Q: What does r²SCAN+rVV10 give for the P-3m1 La2O2Se(0001)/P-3m1 La2O2S(0001) interface, fit 3?
A: The separation work is 2.06 J m-2, the minimum interfacial distance is 2.42 angstrom and the potential step due to the interface dipole is 0.0412 eV.

Task: estimate the r²SCAN+rVV10 result for the P63/mmc Ru(0001)/Pm-3n Mo3Si(111) interface.
Answer: separation work 4.99 J m-2, minimum interfacial distance 2.52 angstrom and ΔΦ (Ru relative to Mo3Si) 1.20 eV

Q: What does r²SCAN+rVV10 give for the Fm-3m Co2MnGa(111)/Fm-3m Pb(111) interface?
A: The separation work is 2.58 J m-2, the minimum interfacial distance is 2.57 angstrom and the ΔΦ (Co2MnGa relative to Pb) is 0.61 eV.

Task: estimate the r²SCAN+rVV10 result for the Cmcm YGe(001)/P63mc ZnO(10-10) interface (remark: this method failed a lab check: work of separation).
Answer: separation work 2.32 J m-2

Task: estimate the r²SCAN+rVV10 result for the I-42d AgInSe2(110)/Pnma Ca2SiO4(100) interface.
Answer: separation work 0.756 J m-2, minimum interfacial distance 2.19 angstrom and potential step due to the interface dipole 2.93 eV

Task: estimate the r²SCAN+rVV10 result for the Fm-3m SnF3(111)/R-3 CaSnO3(01-12) interface.
Answer: separation work 1.15 J m-2, minimum interfacial distance 2.01 angstrom and potential step due to the interface dipole 1.09 eV

Q: What does r²SCAN+rVV10 give for the I-42d CuAlTe2(110)/C2/m As2Te3(201) interface?
A: The separation work is 0.266 J m-2, the minimum interfacial distance is 2.72 angstrom and the potential step due to the interface dipole is 0.587 eV.

Q: What does r²SCAN+rVV10 give for P-3m1 Rb2PtC2(11-20) on C2/m ZnV2O6(10-1)?
A: The separation work is 0.87 J m-2, the minimum interfacial distance is 2.45 angstrom and the potential step due to the interface dipole is -2.65 eV.

Q: What does r²SCAN+rVV10 give for the P63/mmc ZrNi3(10-10)/R-3c TeO3(10-11) interface (remark: this method failed a lab check: work of separation)?
A: The separation work is 5.75 J m-2.

Q: What does r²SCAN+rVV10 give for P63/mmc WS2(0001) on P-3m1 CaMg2Bi2(0001)?
A: The separation work is 0.39 J m-2 and the minimum interfacial distance is 2.78 angstrom.

Q: What does r²SCAN+rVV10 give for P21/c La2Si2O7(011) on F-43m GaP(110)?
A: The separation work is 0.829 J m-2, the minimum interfacial distance is 1.95 angstrom and the potential step due to the interface dipole is -3.11 eV.

Q: What does r²SCAN+rVV10 give for Fm-3m TiN(100) on Fd-3m Si(110), fit 3 (remark: this method failed a lab check: work of separation)?
A: The separation work is 1.36 J m-2.